Simulation summary

Compound	Symmetry	Functional	Mean As–neighbor distance (4 nearest neighbors) [Å]	Mean Sb–neighbor distance (4 nearest neighbors) [Å]
Al₄Sb₃As	P2₁, #4	DFT (r2SCAN)	2.536	2.690